| Crystal | Space group | Case | Theory | Result |
|---|---|---|---|---|
| Sn₄Pt | Ccce | - | PET-MAD-S 1.6 (machine-learned potential) | formation enthalpy -0.22 eV/atom |
| RhSbS | P2₁3 | - | r2SCAN | sulfur electric field gradient (V_zz) 3.96 ×10²¹ V/m²; η_Q(S) 0.00; magnitude of C_Q(S) 6.65 MHz; max. NQR freq. (S) 3.32 MHz |
| Cu₃PTe₄ | P4̄3m | - | HSE06 | D(E) averaged from about 0.2 eV below to about 0.2 eV above E_F 0.169 states/eV per atom; Hill-averaged shear modulus G_H 22.34 GPa; Hill-averaged Young's modulus 59.10 GPa; elastic stiffness coefficient c11 74.82 GPa; elastic stiffness coefficient c12 45.81 GPa; elastic stiffness coefficient c44 29.85 GPa |
| Ag₂IrCa₃ | Cmmm | - | r2SCAN | reflectivity at 450 nm 54 %; reflectivity at 550 nm 64 %; reflectivity at 633 nm 68 %; reflectivity at 650 nm 68 % |
| FeCa₅O₆ | C2/m | temperature: 600 K | r²SCAN+U | phonon frequency below which 50% of the heat is carried for a grain size of 100 nm 99 cm^-1; phonon frequency below which 90% of the heat is carried for a grain size of 100 nm 374 cm^-1 |
| Al₂Pd₈Fe | Immm | - | r2SCAN | formation enthalpy -0.49 eV/atom |
| CeSr₂O₄ | Pbam | temperature: 600 K | r2SCAN | median free path of the heat carriers 16 nm; median group velocity of heat-carrying phonons 2.7 km/s; median τ of heat-carrying phonons 4.5 ps |
| MgCd₅S₄TeSe | Pm | - | r2SCAN | conduction-band effective mass 0.15 mₑ |